{"formula": "cubic BaCaSn", "sg": "F-43m", "xc": "r²SCAN", "unit cell volume (Z = 4) [Å³]": 517.4}
{"formula": "rhombohedral Nb2CoNiSi2", "sg": "R-3m", "xc": "vdW-DF-cx", "unit cell volume (hexagonal axes) [Å³]": 273.8, "number of atoms in the cell": 18, "volume per atom [Å³]": 15.21}
{"formula": "tetragonal CuAu2InTe4", "sg": "I-42m", "xc": "r2SCAN+rVV10", "unit cell volume [Å³]": 472.2, "number of atoms in the cell": 16}
{"formula": "monoclinic Lu2GeO5", "sg": "C2/c", "xc": "r²SCAN", "unit cell volume [Å³]": 864.0, "number of atoms in the cell": 64}
{"formula": "Y4CuIn", "sg": "P21/m", "xc": "PET-OMat-S (machine-learned potential)", "unit cell volume [Å³]": 323.5, "number of atoms in the cell": 12}
{"formula": "cubic Fe3PdP", "sg": "Pm-3m", "xc": "r²SCAN", "unit cell volume (5 atoms) [Å³]": 74.54}
{"formula": "tetragonal LaPd4In2", "sg": "I4/mmm", "xc": "PET-MAD-S 1.6 (machine-learned potential)", "unit cell volume [Å³]": 269.0, "number of atoms in the cell": 14}
{"formula": "monoclinic Cs4PtCrSe4", "sg": "P21", "xc": "PBE", "unit cell volume [Å³]": 697.0, "number of formula units Z": 2}
{"formula": "hexagonal BaSr", "sg": "P-6m2", "xc": "r²SCAN", "unit cell volume [Å³]": 122.5, "number of formula units Z": 1}
{"formula": "cubic Ag3TaS4", "sg": "P-43n", "xc": "r²SCAN", "unit cell volume [Å³]": 357.3, "number of formula units Z": 2}
{"formula": "orthorhombic InAl2N3", "sg": "Cmc21", "xc": "r2SCANh", "unit cell volume (Z = 4) [Å³]": 283.7, "volume per atom [Å³]": 11.82}
{"formula": "monoclinic Ca3La2Sb3O14", "sg": "C2/m", "xc": "r²SCAN", "unit cell volume (Z = 2) [Å³]": 602.8}